Calculated properties

[DFT-HSE06] ClF2K (R-3m, No. 166): conduction-band effective mass = 1.07 m_e